Task: estimate the r2SCAN+U result for MgMnO4 (space group No. 20).
Answer: solar absorptance at zero transmittance 80 %, luminous transmittance of a 10 nm thick film 71 %, width of the hyperbolic region 0.06 eV and average interband ε₂ between 800 and 2500 nm 2.3